Crystal, Space group, Functional, Elastic constant C46 [GPa]
Ca2Y3S6, C2/m, r2SCAN, 12.5